Simulation summary

compound & space group & system & method & remark & result \\
\hline
magnesium carbodiimide (MgCN$_{2}$) & P6$_{3}$/mmc, no. 194 & interstitial Li atom & r2SCAN with HSE06 band edges & further charges may be stable & number of unpaired electrons in the +1 charge state 0.00; number of unpaired electrons in the 0 charge state 1 \\
double perovskite Sr$_{2}$YSbO$_{6}$ & - & W-for-Sb substitution & r2SCAN with HSE06 band edges & further charges may be stable & number of unpaired electrons in the +1 charge state 0.00; number of unpaired electrons in the 0 charge state 1; number of unpaired electrons in the -1 charge state 2 \\
C4A3 (Ca$_{4}$Al$_{6}$O$_{13}$) & I$\bar{4}$3m, no. 217 & La-for-Ca substitution & r2SCAN with HSE06 band edges & further charges may be stable & number of unpaired electrons in the +1 charge state 0.00; number of unpaired electrons in the 0 charge state 1 \\
beta-cesium sulphate & - & F-for-O substitution, crystallographic site 4c, frac. coords. [0.44, 0.25, 0.59] & r2SCAN with HSE06 band edges & - & number of unpaired electrons in the +1 charge state 0.00; number of unpaired electrons in the 0 charge state 1; number of unpaired electrons in the -1 charge state 0.00 \\
BiIrS & P2$_{1}$3, no. 198 & Ir monovacancy & r2SCAN with HSE06 band edges & - & number of unpaired electrons in the +1 charge state 0.00; number of unpaired electrons in the 0 charge state 1; number of unpaired electrons in the -1 charge state 0.00; number of unpaired electrons in the -2 charge state 1; number of unpaired electrons in the -3 charge state 0.00 \\
MgZn$_{3}$S$_{4}$ & P$\bar{4}$3m, no. 215 & Li-for-Zn substitution & r2SCAN with HSE06 band edges & further charges may be stable & number of unpaired electrons in the 0 charge state 1; number of unpaired electrons in the -1 charge state 0.00 \\
MgCd$_{2}$ZnTe$_{4}$ & I$\bar{4}$, no. 82 & Mn-for-Mg substitution & r2SCAN+rVV10 with HSE06 band edges & - & number of unpaired electrons in the 0 charge state 5 \\
K$_{3}$B$_{6}$O$_{10}$Br & R3m, no. 160 & Br monovacancy & r2SCAN with HSE06 band edges & - & number of unpaired electrons in the +1 charge state 0.00; number of unpaired electrons in the 0 charge state 1; number of unpaired electrons in the -1 charge state 0.00 \\
AgZn$_{2}$AlTe$_{4}$ & I$\bar{4}$2m, no. 121 & In-for-Zn substitution & r2SCAN+rVV10 with HSE06 band edges & - & number of unpaired electrons in the +1 charge state 0.00; number of unpaired electrons in the 0 charge state 1; number of unpaired electrons in the -1 charge state 0.00 \\
Sc2GeSe4 & Fd-3m & Ga on Ge's site & r2SCAN+rVV10 with HSE06 band edges & - & number of unpaired electrons in the +1 charge state 0.00; number of unpaired electrons in the 0 charge state 1 \\
monoclinic indium orthotantalate & - & In antisite on the Ta site & r2SCAN with HSE06 band edges & further charges may be stable & number of unpaired electrons in the 0 charge state 2; number of unpaired electrons in the -1 charge state 1; number of unpaired electrons in the -2 charge state 0.00 \\
C$_{10}$H$_{12}$CdN$_{4}$O$_{4}$ & P$\bar{1}$, no. 2 & H monovacancy, 2i position, fractional coordinates 0.32, 0.55, 0.2 & r2SCAN+rVV10 with HSE06 band edges & - & number of unpaired electrons in the +1 charge state 0.00; number of unpaired electrons in the 0 charge state 1; number of unpaired electrons in the -1 charge state 0.00 \\
KTaS$_{5}$ & P2$_{1}$/c, no. 14 & Br-for-S substitution, 4e site (0.45, 0.08, 0.05) & r2SCAN with HSE06 band edges & - & number of unpaired electrons in the +1 charge state 0.00; number of unpaired electrons in the 0 charge state 1; number of unpaired electrons in the -1 charge state 0.00 \\
gamma-gallium monoselenide & - & Ga monovacancy, position 3a, x/a = 0, y/b = 0, z/c = 0.1 & r2SCAN+rVV10 with HSE06 band edges & further charges may be stable & number of unpaired electrons in the -1 charge state 0.00; number of unpaired electrons in the -2 charge state 1; number of unpaired electrons in the -3 charge state 0.00 \\
Ca3BN3 & P4/mmm & interstitial N & r2SCAN with HSE06 band edges & - & number of unpaired electrons in the 0 charge state 1; number of unpaired electrons in the -1 charge state 0.00; number of unpaired electrons in the -2 charge state 1; number of unpaired electrons in the -3 charge state 0.00 \\
orthorhombic germanium disulphide & - & Al-for-Ge substitution, position 8a, x/a = 0, y/b = 0, z/c = 0 & r2SCAN+rVV10 with HSE06 band edges & - & number of unpaired electrons in the +1 charge state 0.00; number of unpaired electrons in the 0 charge state 1; number of unpaired electrons in the -1 charge state 0.00 \\